{"formula": "PdSbSe4", "sg": "C2/m, monoclinic", "xc": "r2SCAN+rVV10", "bulk modulus [GPa]": 40}